{"formula": "NaBaP", "sg": "P-62m", "xc": "r²SCAN+rVV10", "remark": "without LO-TO splitting", "highest zone-center phonon frequency [cm⁻¹]": 215}
{"formula": "YRh2Al2", "sg": "I4/mmm", "xc": "HSE06", "remark": "without LO-TO splitting", "highest zone-center phonon frequency [cm⁻¹]": 350}
{"formula": "NaTiSe4", "sg": "P21/c", "case": "under biaxial strain of +2% in the (010) plane", "xc": "PBEsol", "remark": "without LO-TO splitting", "highest zone-center phonon frequency [cm⁻¹]": 328}
{"formula": "Be3ZnSeTe3", "sg": "Pm", "case": "+2% biaxial strain in the (100) plane", "xc": "HSE06", "remark": "without LO-TO splitting", "highest zone-center phonon frequency [cm⁻¹]": 514}
{"formula": "1T-hafnium(IV) selenide", "sg": "P-3m1", "case": "uniaxial strain ∥ [1-100]: -0.8%", "xc": "rev-vdW-DF2", "remark": "without LO-TO splitting", "highest zone-center phonon frequency [cm⁻¹]": 225}
{"formula": "Mn2TiSnO6", "sg": "R3", "xc": "r²SCAN+U", "remark": "without LO-TO splitting", "highest zone-center phonon frequency [cm⁻¹]": 730}
{"formula": "Ge2In2STe4", "sg": "P-3m1", "case": "in the Sn2In2STe4 lattice", "xc": "rVV10", "remark": "without LO-TO splitting", "highest zone-center phonon frequency [cm⁻¹]": 165}
{"formula": "La2NiZn", "sg": "Fm-3m", "xc": "PET-OMat-S (machine-learned potential)", "remark": "without LO-TO splitting", "highest zone-center phonon frequency [cm⁻¹]": 129}
{"formula": "HgYAuGa", "sg": "F-43m", "case": "in the MgYAuGa lattice", "xc": "HSE06", "remark": "without LO-TO splitting", "highest zone-center phonon frequency [cm⁻¹]": 166}
{"formula": "Pt3Se4Te2", "sg": "P3m1", "case": "uniaxial strain ∥ [11-20]: +0.8%", "xc": "r²SCAN+D3(BJ)", "remark": "without LO-TO splitting", "highest zone-center phonon frequency [cm⁻¹]": 217}
{"formula": "Na2CdSnS4", "sg": "I-4", "case": "under +3.38% shear between [110] and [001]", "xc": "PBEsol", "remark": "without LO-TO splitting", "highest zone-center phonon frequency [cm⁻¹]": 344}
{"formula": "ordered Cd0.75Mg0.25S0.5Te0.5", "sg": "P3m1", "case": "at a pressure of 6 GPa", "xc": "PET-MAD-S 1.6 (machine-learned potential)", "remark": "without LO-TO splitting", "highest zone-center phonon frequency [cm⁻¹]": 411}
{"formula": "IrPd3Zn4", "sg": "P4/mmm", "xc": "PBEsol", "remark": "without LO-TO splitting", "highest zone-center phonon frequency [cm⁻¹]": 221}
{"formula": "Sn3SSe5", "sg": "R3", "case": "under +2.4% shear between [1-100] and [11-20]", "xc": "MACE-MPA-0+D3(BJ) (machine-learned potential)", "remark": "without LO-TO splitting", "highest zone-center phonon frequency [cm⁻¹]": 271}
{"formula": "RaSnO3", "sg": "Pm-3m", "xc": "PET-MAD-S 1.6 (machine-learned potential)", "remark": "without LO-TO splitting", "highest zone-center phonon frequency [cm⁻¹]": 532}
{"formula": "Ba2ZrFeO6", "sg": "Fm-3m", "xc": "r2SCAN", "remark": "without LO-TO splitting", "highest zone-center phonon frequency [cm⁻¹]": 718}
{"formula": "Ag2CdGeS4", "sg": "I-42m", "xc": "LDA", "remark": "without LO-TO splitting", "highest zone-center phonon frequency [cm⁻¹]": 369}
{"formula": "palladium difluoride", "sg": "Pa-3", "xc": "r2SCAN", "remark": "without LO-TO splitting", "highest zone-center phonon frequency [cm⁻¹]": 386}
{"formula": "PdPt2Bi2", "sg": "R-3m", "case": "under biaxial strain of +2% in the (0001) plane", "xc": "HSE06", "remark": "without LO-TO splitting", "highest zone-center phonon frequency [cm⁻¹]": 168}
{"formula": "YScIn2N4", "sg": "P4mm", "case": "under biaxial strain of -1% in the (001) plane", "xc": "PBEsol", "remark": "without LO-TO splitting", "highest zone-center phonon frequency [cm⁻¹]": 596}
{"formula": "ordered Sn0.125Si0.875", "sg": "Pmm2", "xc": "r2SCAN", "remark": "without LO-TO splitting", "highest zone-center phonon frequency [cm⁻¹]": 504}
{"formula": "titanium monoaluminide", "sg": "Pnma", "xc": "PET-OMAD-S (machine-learned potential)", "remark": "without LO-TO splitting", "highest zone-center phonon frequency [cm⁻¹]": 356}
{"formula": "BiAl(BO3)2", "sg": "C2", "xc": "PBE0", "remark": "without LO-TO splitting", "highest zone-center phonon frequency [cm⁻¹]": 1473}
{"formula": "Ba2GeS3", "sg": "C2/c", "xc": "PBEsol", "remark": "without LO-TO splitting", "highest zone-center phonon frequency [cm⁻¹]": 278}